Compound & Symmetry & System & Theory & Mean isomer shift δ with respect to CaSnO3 or SnO2 [mm/s] \\
\hline
Sn2Pd3Mg & C2/m, no. 12 & Sn-119 Moessbauer spectrometry & DFT-r2SCAN & 1.82 \\
Sn8PtPd2 & P-1, no. 2 & Sn-119 Moessbauer spectrometry & DFT-r2SCAN & 2.34 \\